Calculated properties

With r2SCAN+rVV10 shifted to the HSE06 gap, we obtain for LaMg₃Bi₃ intermetallic [R-3] a calculated blueshift of the absorption onset from the bandgap of 0.34 eV, an E_onset (direct absorption, α = 10/μm) of 1.65 eV, a linear absorption coefficient (direct transitions, 589 nm) of 36 per μm and an ideal solar conversion efficiency of a 0.5 micron thick PV cell without phonon-assisted absorption of 22.7 %.
Calculations on Ga₂AlTe₃ (gallium aluminum telluride) [C2/m] with r2SCAN+rVV10 shifted to the HSE06 gap yield a calculated blueshift of the absorption onset from the bandgap of 0.21 eV, an E_onset (direct absorption, α = 10/μm) of 2.90 eV, a linear absorption coefficient (direct transitions, 589 nm) of 0.96 per μm and an ideal solar conversion efficiency of a 0.5 micron thick PV cell without phonon-assisted absorption of 18.6 %.
With r2SCAN shifted to the HSE06 gap, we obtain for Am(BH₄)₂ [Fdd2] a calculated blueshift of the absorption onset from the bandgap of 0.26 eV, an E_onset (direct absorption, α = 10/μm) of 2.46 eV, a linear absorption coefficient (direct transitions, 589 nm) of 1.2 per μm and an ideal solar conversion efficiency of a 0.5 micron thick PV cell without phonon-assisted absorption of 17.9 %.
Calculations on wurtzstannite copper zinc silicon selenide with r2SCAN shifted to the HSE06 gap yield a calculated blueshift of the absorption onset from the bandgap of 0.22 eV, an E_onset (direct absorption, α = 10/μm) of 3.16 eV, a linear absorption coefficient (direct transitions, 589 nm) of 2.9 per μm and an ideal solar conversion efficiency of a 0.5 micron thick PV cell without phonon-assisted absorption of 23.8 %.